Calculated properties

Formula & Space group & System & Functional & Remark & Result \\
\hline
hexagonal InGaO3 & P63/mmc & interstitial O, in the growth that favours it most & r²SCAN with HSE06 band edges & - & defect formation energy of the +2 charge state for E_F at the valence band edge 1.93 eV; defect formation energy of the +1 charge state for E_F at the valence band edge 2.37 eV; defect formation energy of the 0 charge state for E_F at the valence band edge 3.51 eV; defect formation energy of the -1 charge state for E_F at the valence band edge 6.39 eV; defect formation energy of the -2 charge state for E_F at the valence band edge 8.81 eV \\
ordered Mg₀.₈Zn₀.₂Se & No. 160 & Se_{Zn}, growth conditions most conducive to defect formation & r²SCAN+rVV10 with HSE06 band edges & - & defect formation energy of the +2 charge state for E_F at the valence band edge 0.31 eV; defect formation energy of the +1 charge state for E_F at the valence band edge 0.62 eV; defect formation energy of the 0 charge state for E_F at the valence band edge 1.46 eV; defect formation energy of the -1 charge state for E_F at the valence band edge 3.58 eV; defect formation energy of the -2 charge state for E_F at the valence band edge 6.03 eV \\
ordered Hg₀.₅Cd₀.₅Te & No. 31 & V_{Cd}, growth conditions most conducive to defect formation & r²SCAN+rVV10 with HSE06 band edges & - & defect formation energy of the +3 charge state for E_F at the valence band edge 1.79 eV; defect formation energy of the +2 charge state for E_F at the valence band edge 1.31 eV; defect formation energy of the 0 charge state for E_F at the valence band edge 1.22 eV; defect formation energy of the -2 charge state for E_F at the valence band edge 1.81 eV \\
TaCuRb₂Se₄ & No. 70 & Mg_{Cu}, growth conditions most conducive to defect formation & r²SCAN+rVV10 with HSE06 band edges & - & defect formation energy of the +1 charge state for E_F at the valence band edge -0.21 eV; defect formation energy of the 0 charge state for E_F at the valence band edge 1.77 eV; defect formation energy of the -1 charge state for E_F at the valence band edge 4.36 eV \\
SrSeO₃ (strontium selenite) & No. 11 & Hᵢ, growth conditions most conducive to defect formation & r²SCAN with HSE06 band edges & - & defect formation energy of the +1 charge state for E_F at the valence band edge -1.15 eV; defect formation energy of the 0 charge state for E_F at the valence band edge 2.19 eV; defect formation energy of the -1 charge state for E_F at the valence band edge 5.17 eV \\
kesterite-type ZnAg₂GeS₄ & - & V_{Zn}, growth conditions most conducive to defect formation & r²SCAN with HSE06 band edges & - & defect formation energy of the +2 charge state for E_F at the valence band edge 1.18 eV; defect formation energy of the 0 charge state for E_F at the valence band edge 1.64 eV; defect formation energy of the -2 charge state for E_F at the valence band edge 2.95 eV \\
CsSeCN (caesium selenocyanate) & No. 62 & V_{C}, Δμ from equilibrium with the host's decomposition products & r²SCAN+rVV10 with HSE06 band edges & - & defect formation energy of the +2 charge state for E_F at the valence band edge 1.39 eV; defect formation energy of the +1 charge state for E_F at the valence band edge 1.19 eV; defect formation energy of the 0 charge state for E_F at the valence band edge 1.83 eV; defect formation energy of the -1 charge state for E_F at the valence band edge 4.90 eV; defect formation energy of the -2 charge state for E_F at the valence band edge 8.81 eV \\
orthorhombic RbCu$_2$VS$_4$ & Ama2, No. 40 & Dy on the Cu site, Wyckoff site 4b, x = 0.25, y = 0.4, z = 0.25, growth conditions minimizing the defect formation energy & r²SCAN with HSE06 band edges & further charges may be stable & defect formation energy of the +2 charge state for E_F at the valence band edge 0.60 eV; defect formation energy of the +1 charge state for E_F at the valence band edge 1.18 eV \\